crystal & symmetry & theory & result \\
\hline
CuIrRh & P4/nmm & r2SCAN & E above hull 20 meV atom⁻¹; cohesive energy of the solid 5.48 eV/atom; DOS(E$_{F}$) 0.85 per eV per atom; band value of the electronic specific heat coefficient 5.97 mJ/(mol K²); density 15.07 g/cc; E$_{form}$ (SOC) -0.003 eV/atom \\
Au$_{6}$PtZn$_{10}$ & P$\bar{3}$1m & r2SCAN & E above hull 39 meV atom⁻¹; cohesive energy of the solid 2.64 eV/atom; DOS(E$_{F}$) 0.24 per eV per atom; band value of the electronic specific heat coefficient 9.5 mJ/(mol K²); density 12.59 g/cc; E$_{form}$ (SOC) -0.240 eV/atom \\
Sb$_{2}$Sc$_{6}$Zn & P$\bar{6}$2m & r2SCAN & E above hull 22 meV atom⁻¹; cohesive energy of the solid 4.09 eV/atom; DOS(E$_{F}$) 0.53 per eV per atom; band value of the electronic specific heat coefficient 11.16 mJ/(mol K²); density 4.67 g/cc; E$_{form}$ (SOC) -0.676 eV/atom \\
MoTaW$_{2}$ & Immm & r2SCAN & E above hull 6 meV atom⁻¹; cohesive energy of the solid 7.50 eV/atom; DOS(E$_{F}$) 0.38 per eV per atom; band value of the electronic specific heat coefficient 3.60 mJ/(mol K²); density 16.46 g/cc; E$_{form}$ (SOC) -0.119 eV/atom \\
Ni$_{2}$Sr$_{5}$Zn$_{5}$ & C2/m & r2SCAN & E above hull 67 meV atom⁻¹; cohesive energy of the solid 2.27 eV/atom; DOS(E$_{F}$) 0.69 per eV per atom; band value of the electronic specific heat coefficient 19.4 mJ/(mol K²); density 4.57 g/cc \\
Fe3(O2)4(PO4)2 & C2/m & r2SCAN+U & E above hull 171 meV atom⁻¹; DOS(E$_{F}$) 0.09 per eV per atom; band value of the electronic specific heat coefficient 4.4 mJ/(mol K²); density 3.22 g/cc \\
CuMoNi$_{14}$ & P4/mmm & r2SCAN & E above hull 47 meV atom⁻¹; cohesive energy of the solid 4.63 eV/atom; DOS(E$_{F}$) 1.10 per eV per atom; band value of the electronic specific heat coefficient 41.4 mJ/(mol K²); density 9.39 g/cc \\
CaLaAgIn & F-43m & r2SCAN & E above hull 15 meV atom⁻¹; cohesive energy of the solid 3.30 eV/atom; DOS(E$_{F}$) 0.68 per eV per atom; band value of the electronic specific heat coefficient 6.44 mJ/(mol K²); density 5.89 g/cc \\
AuNi$_{2}$Pt$_{9}$ & P4/mmm & r2SCAN & E above hull 34 meV atom⁻¹; cohesive energy of the solid 5.36 eV/atom; DOS(E$_{F}$) 1.21 per eV per atom; band value of the electronic specific heat coefficient 34.3 mJ/(mol K²); density 19.36 g/cc; E$_{form}$ (SOC) -0.031 eV/atom \\
AcAg$_{2}$Zn$_{3}$ & P6/mmm & r2SCAN & E above hull 2 meV atom⁻¹; cohesive energy of the solid 2.54 eV/atom; DOS(E$_{F}$) 0.50 per eV per atom; band value of the electronic specific heat coefficient 7.08 mJ/(mol K²); density 8.77 g/cc; E$_{form}$ (SOC) -0.263 eV/atom \\
Ni$_{4}$Pt$_{3}$Rh$_{2}$ & C2/m & r2SCAN & E above hull 63 meV atom⁻¹; cohesive energy of the solid 5.20 eV/atom; DOS(E$_{F}$) 0.96 per eV per atom; band value of the electronic specific heat coefficient 20.43 mJ/(mol K²); density 14.4 g/cc; E$_{form}$ (SOC) -0.028 eV/atom \\
Ba$_{2}$Ge$_{2}$NNi$_{2}$ & C2/m & r2SCAN & E above hull 30 meV atom⁻¹; cohesive energy of the solid 4.27 eV/atom; DOS(E$_{F}$) 0.40 per eV per atom; band value of the electronic specific heat coefficient 6.65 mJ/(mol K²); density 6.06 g/cc \\
Sc5Ni4Ge4Si2 & Immm & r2SCAN & E above hull 49 meV atom⁻¹; cohesive energy of the solid 5.06 eV/atom; DOS(E$_{F}$) 0.32 per eV per atom; band value of the electronic specific heat coefficient 11.4 mJ/(mol K²); density 5.63 g/cc \\
TaCoP & Pnma & r2SCAN & E above hull 0.0 meV atom⁻¹; cohesive energy of the solid 6.16 eV/atom; DOS(E$_{F}$) 0.43 per eV per atom; band value of the electronic specific heat coefficient 3.03 mJ/(mol K²); density 11.97 g/cc; E$_{form}$ (SOC) -0.798 eV/atom \\
Pd3Sn4 & C2/m & r2SCAN & E above hull 8 meV atom⁻¹; cohesive energy of the solid 4.04 eV/atom; DOS(E$_{F}$) 0.32 per eV per atom; band value of the electronic specific heat coefficient 5.32 mJ/(mol K²); density 9.15 g/cc; E$_{form}$ (SOC) -0.418 eV/atom \\
In5Ga4Bi2 & C2/m & r2SCAN & E above hull 101 meV atom⁻¹; cohesive energy of the solid 2.47 eV/atom; DOS(E$_{F}$) 0.34 per eV per atom; band value of the electronic specific heat coefficient 8.8 mJ/(mol K²); density 7.32 g/cc; E$_{form}$ (SOC) 0.071 eV/atom \\
Fe$_{3}$Mo & Fm$\bar{3}$m & r2SCAN & E above hull 118 meV atom⁻¹; cohesive energy of the solid 4.79 eV/atom; DOS(E$_{F}$) 0.59 per eV per atom; band value of the electronic specific heat coefficient 5.56 mJ/(mol K²); density 8.69 g/cc \\
IrMg$_{2}$Zn & Cmcm & r2SCAN & E above hull 0.0 meV atom⁻¹; cohesive energy of the solid 3.41 eV/atom; DOS(E$_{F}$) 0.32 per eV per atom; band value of the electronic specific heat coefficient 3.04 mJ/(mol K²); density 7.69 g/cc; E$_{form}$ (SOC) -0.395 eV/atom \\
Ag$_{2}$PdSc$_{3}$ & P4/mmm & r2SCAN & E above hull 3 meV atom⁻¹; cohesive energy of the solid 4.13 eV/atom; DOS(E$_{F}$) 0.69 per eV per atom; band value of the electronic specific heat coefficient 9.72 mJ/(mol K²); density 6.58 g/cc \\
Al$_{2}$Pd$_{4}$YZr & P$\bar{6}$m2 & r2SCAN & E above hull 9 meV atom⁻¹; cohesive energy of the solid 5.07 eV/atom; DOS(E$_{F}$) 0.62 per eV per atom; band value of the electronic specific heat coefficient 11.68 mJ/(mol K²); density 7.65 g/cc \\
CuLaNi & Pmma & r2SCAN & E above hull 6 meV atom⁻¹; cohesive energy of the solid 4.39 eV/atom; DOS(E$_{F}$) 0.68 per eV per atom; band value of the electronic specific heat coefficient 4.80 mJ/(mol K²); density 7.27 g/cc \\
Co$_{6}$MgP$_{4}$ & P$\bar{6}$m2 & r2SCAN & E above hull 0.0 meV atom⁻¹; cohesive energy of the solid 4.50 eV/atom; DOS(E$_{F}$) 0.40 per eV per atom; band value of the electronic specific heat coefficient 10.3 mJ/(mol K²); density 6.78 g/cc \\
Ag$_{5}$CaIn$_{2}$ & Immm & r2SCAN & E above hull 96 meV atom⁻¹; cohesive energy of the solid 2.78 eV/atom; DOS(E$_{F}$) 0.40 per eV per atom; band value of the electronic specific heat coefficient 7.52 mJ/(mol K²); density 7.73 g/cc \\
Au$_{2}$Pd$_{3}$Pt$_{2}$ & P$\bar{1}$ & r2SCAN & E above hull 63 meV atom⁻¹; cohesive energy of the solid 4.37 eV/atom; DOS(E$_{F}$) 1.23 per eV per atom; band value of the electronic specific heat coefficient 20.30 mJ/(mol K²); density 16.64 g/cc; E$_{form}$ (SOC) -0.029 eV/atom \\
Y2Ru3Zn & R-3m & r2SCAN & E above hull 1 meV atom⁻¹; cohesive energy of the solid 5.12 eV/atom; DOS(E$_{F}$) 0.57 per eV per atom; band value of the electronic specific heat coefficient 8.04 mJ/(mol K²); density 8.51 g/cc \\
Cu$_{2}$MgZr$_{2}$ & P4$_{2}$/mnm & r2SCAN & E above hull 0.0 meV atom⁻¹; cohesive energy of the solid 4.33 eV/atom; DOS(E$_{F}$) 0.70 per eV per atom; band value of the electronic specific heat coefficient 8.30 mJ/(mol K²); density 6.18 g/cc \\
Rh$_{2}$Sc$_{6}$Sn & Immm & r2SCAN & E above hull 35 meV atom⁻¹; cohesive energy of the solid 4.95 eV/atom; DOS(E$_{F}$) 0.73 per eV per atom; band value of the electronic specific heat coefficient 15.57 mJ/(mol K²); density 5.14 g/cc; E$_{form}$ (SOC) -0.688 eV/atom \\
Ga$_{6}$Ir$_{7}$Y$_{4}$ & Im$\bar{3}$m & r2SCAN & E above hull 8 meV atom⁻¹; cohesive energy of the solid 5.74 eV/atom; DOS(E$_{F}$) 0.47 per eV per atom; band value of the electronic specific heat coefficient 18.7 mJ/(mol K²); density 12.02 g/cc; E$_{form}$ (SOC) -0.829 eV/atom \\
Cl$_{6}$PuV & C2/m & r2SCAN+U+rVV10 & E above hull 82 meV atom⁻¹; DOS(E$_{F}$) 0.54 per eV per atom; band value of the electronic specific heat coefficient 10.24 mJ/(mol K²); density 4.08 g/cc; E$_{form}$ (SOC) -1.881 eV/atom \\
Bi$_{2}$Ga$_{2}$Sn & P4/mbm & r2SCAN+rVV10 & E above hull 206 meV atom⁻¹; cohesive energy of the solid 2.72 eV/atom; DOS(E$_{F}$) 0.48 per eV per atom; band value of the electronic specific heat coefficient 5.70 mJ/(mol K²); density 8.42 g/cc; E$_{form}$ (SOC) 0.223 eV/atom \\
Br$_{6}$IrPb & C2/m & r2SCAN+rVV10 & E above hull 80 meV atom⁻¹; cohesive energy of the solid 2.96 eV/atom; DOS(E$_{F}$) 0.51 per eV per atom; band value of the electronic specific heat coefficient 9.68 mJ/(mol K²); density 5.54 g/cc; E$_{form}$ (SOC) -0.490 eV/atom \\
HfTa5Nb4 & P4/mmm & r2SCAN & E above hull 42 meV atom⁻¹; cohesive energy of the solid 7.15 eV/atom; DOS(E$_{F}$) 1.32 per eV per atom; band value of the electronic specific heat coefficient 31.2 mJ/(mol K²); density 13.09 g/cc; E$_{form}$ (SOC) 0.035 eV/atom \\